First-principles data

Crystal  Space group  Case  Method  Remark  Result
HfMo2O8  P-31c  interstitial H  r2SCAN+rVV10, against HSE06's band edges  -  defect formation energy of the +1 hydrogen interstitial at the valence band edge with respect to gaseous H₂ -2.56 eV
SrMg₂H₆  No. 162  biaxial ε_∥ = -0.75%, (112̄0) plane  DFT (r2SCAN)  -  frequency of the lowest Γ-point optical mode (negative values denote imaginary frequencies) 102.0 cm^-1
C₂₀H₁₉ClN₂O  No. 1  -  r2SCAN + spin-orbit coupling  -  spin splitting ΔE_VB 21 meV; spin-splitting energy ΔE (CB) 0.00 meV
Ba3H2Si2O6  Pmn21  (010) surface  r2SCAN+rVV10  the crystal distorts in a learned potential  depth of the conduction band minimum below the vacuum level in semilocal DFT 1.51 eV; depth of the valence band maximum below the vacuum level in semilocal DFT 6.96 eV
Sc₃AlB₄  No. 47  -  DFT (r2SCAN)  -  real part ε_1 of the complex permittivity for 633 nm light 3.9; dielectric loss factor ε″ at 633 nm wavelength 13
In₃UBr₂Cl₆  No. 12  -  r2SCAN+U  -  b-axis hole mass m_h,b 19 m₀
Y₄AgSeS₂  No. 10  -  DFT (r2SCAN)  -  Im ε_inter at ħω = 0.5 eV 38; Im ε_inter at ħω = 0.75 eV 28; Im ε_inter at ħω = 1 eV 26; Im ε_inter at ħω = 1.25 eV 22; Im ε_inter at ħω = 1.5 eV 15; Im ε_inter at ħω = 2 eV 11
ordered Rb₀.₂₅K₀.₅Li₀.₂₅H  No. 63  -  r2SCAN shifted to the HSE06 gap  -  refractive index along the a axis at 589 nm 1.65; index of refraction for b-polarized light (589 nm) 1.64; n (E ∥ c, λ = 589 nm) 1.63